Computed values

- vertical PtTeSe/HfNCl heterostructure of monolayers: HSE06 with r²SCAN's spin-orbit shift computed lower sheet's gap 3.37 eV, computed upper sheet's gap 1.13 eV